Calculated properties

When Cl4 Fr1 O1 V1 (space group C2) is calculated with r²SCAN+U+rVV10 shifted to the HSE06 gap, the calculated E_onset − Eg is 0.13 eV, the direct-transition absorption onset at α = 10 × 10⁴ cm⁻¹ is 3.11 eV, the absorption coefficient at 589 nm from direct transitions is 0.00 per μm and the ideal solar cell efficiency for a 0.5 μm thick absorber with direct absorption only is 8.7 %.
We ran r²SCAN+U on Li1 Mg7 Mo16 O32 (space group P1) and found that its calculated band-gap energy is 0.87 eV.
We ran r2SCAN on Ir3 Mg2 Nb2 (space group R-3m) and found that its reflectance trough wavelength is 420 nm and its R_min at the reflectivity dip is 46 %.
We ran r2SCAN on ordered Zr1.5Ti0.5Zn (space group Cmmm) and found that its mean atoms-in-molecules (AIM) charge on Zr is 0.77 e, its mean atoms-in-molecules (AIM) charge on Ti is 0.24 e and its mean atoms-in-molecules (AIM) charge on Zn is -1.28 e.
We ran r²SCAN+D3(BJ)-ATM on the (10-10) Al6 Cu3 Sr2 surface (space group P-62m) (20.1 Å film) and found that its vacuum work function is 2.94 eV.
When cubic cesium hafnium bromide is calculated with PBEsol, the lowest Γ-point phonon frequency excluding acoustic modes (imaginary reported as negative) is 29.18 cm-1, the one-third of the trace of the high-frequency dielectric tensor is 3.526, the polarization-averaged long-wavelength refractive index is 1.878 and the ne − no is 0.000.
We ran r²SCAN0 on Cs3Nb2AsSe11 (space group Cc) and found that its calculated band-gap energy is 2.87 eV.
When C1 Ga2 Sc6 (space group Fm-3m) is calculated with r2SCAN, the g(EF) is 0.67 per eV per atom.
When electrons in the conduction band of Ag2 In2 Se6 Si1 (space group Cc) is calculated with HSE06+SOC, the maximum PF/τ at 300 K is 1.7 ×10¹⁰ W/(m K² s), the maximum PF/τ at 600 K is 4.5 ×10¹⁰ W/(m K² s) and the maximum PF/τ at 900 K is 8.0 ×10¹⁰ W/(m K² s).
When Hg4 Se2 Te3 Zn1 (space group Imm2) (+1.5% shear strain between [001] and [010]) is calculated with PET-OMAD-S (machine-learned potential), the energy relative to the unstrained structure is 0.457 meV atom⁻¹ and the stress in shear is 0.317 GPa.
When a neutral H interstitial in Rb2Pt3S4 (space group Fmmm) (36-atom cell) is calculated with AM05, the total spin magnetic moment of the cell is 1 μ_B and the maximum local spin moment is 0.333 μ_B.
When Cr1 Ir1 Ru2 (space group P4/mmm) is calculated with r2SCAN, the reflectance trough wavelength is 660 nm and the R_min at the reflectivity dip is 65 %.
When ordered Ta0.5Nb0.5W3 (space group P4/mmm) (+1% biaxial strain in the (001) plane) is calculated with PBEsol+DMFT, the calculated band-gap energy is 0.00 eV.
When As2 Be1 (space group C2/c) is calculated with r2SCAN, the convex hull distance ΔE_hull is 0.0 meV atom⁻¹, the cohesive energy (E_coh) is 3.42 eV atom⁻¹ and the ρ is 4.65 g cm⁻³.
We ran r2SCAN on Al1 F9 In2 (space group P321) and found that its modulus of the aluminum nuclear quadrupole coupling e²Qq/h is 0.459 MHz and its highest NQR transition frequency for Al is 0.138 MHz.
We ran vdW-DF3-opt2 on In1 Pt1 Rh1 Zr1 (space group I-4m2) (remark: doubtful: it includes the strain energy of another functional's geometry) and found that its formation energy from the elements is -0.79 eV atom⁻¹.
When cadmium chloride (CdCl2) (space group R-3m) is calculated with r²SCAN+rVV10, the energy separation between the two highest valence bands is 0.00 eV.
We ran HSE06 on potassium hexafluoroplatinate(V) (KPtF6) (space group R-3) and found that its calculated band-gap energy is 1.32 eV.
When Ge2 Na4 Se6 Sr1 (space group C2) is calculated with r²SCAN+rVV10, the calculated direct gap Eg^dir is 2.69 eV.
We ran r2SCAN on Zn2Ge2AsP3 (space group C2) and found that its highest polar longitudinal optical phonon frequency is 393 cm-1.
When C1 La2 (space group R-3m) is calculated with r2SCAN, the ρ is 5.68 g cm⁻³, the E_hull (compound itself excluded from the hull) is -32 meV atom⁻¹, the cohesive energy (E_coh) is 5.38 eV atom⁻¹ and the DOS(EF) is 0.62 per eV per atom.
We ran LDA on the neutral point defect v_C (4-fold site) in C4 Ge1 Si4 Sn1 (space group Cm) (30-atom cell) and found that its N(E) within ~0.4 eV of EF is 0.156 states/eV per atom.
When Al2 Cu2 S3 Se1 (space group C2) (+2% uniaxial strain along [010]) is calculated with HSE06, the calculated minimum vertical band gap is 2.812 eV, the energy relative to the unstrained structure is 1.461 meV atom⁻¹ and the uniaxial stress (tension positive) is 1.222 GPa.
When B6 Ba7 Nb1 O18 (space group R-3) is calculated with HSE06, the max. abs. magnetic moment per Nb atom (within atomic spheres) is 0.52 μ_B.